According to PET-OMat-S (machine-learned potential), GeC in P-4m2, no. 115 (remark: doubtful: it relaxed to a cell whose proportions differ from the given one's by over 8%) has a conventional cell volume (Z = 4) of 100.7 Å³.
At the r2SCAN+rVV10 level, ScSbS3 in P21/m, no. 11 shows a unit cell volume of 255.1 Å³ and a number of atoms in the cell of 10.